We ran PBEsol on Pt6Zn2Pb3Sb [Pm] and found that its unit-cell volume is 233.8 Å³, its number of formula units Z is 1 and its volume per atom is 19.49 Å³.

We ran SevenNet-0+D3(BJ) (machine-learned potential) on Al1 Li1 O6 Sn2 [R3, rhombohedral] and found that its unit-cell volume (hexagonal axes, Z = 3) is 321.6 Å³.